Computed values

Crystal; Symmetry; Case; Functional; n-type conductivity mass at 600 K and a doping level of 10²⁰ cm⁻³ [m₀]; Complexity factor (n-type, 10²⁰ carriers/cm³, 600 K); Maximum n-type power factor along the best axis at 600 K (τ = 10 fs) [μW/(cm K²)]; Transport effective mass of holes for p = 10²⁰ cm⁻³ at 600 K [m₀]; p-type Fermi surface complexity factor Nv*K* at 10²⁰ cm⁻³ and 600 K; Maximum p-type power factor along the best axis at 600 K (τ = 10 fs) [μW/(cm K²)]
As2Te2Se; R-3m; temperature: 600, doping: 20; r²SCAN; 0.19; 21.9; 150.2; 0.26; 10.2; 94.4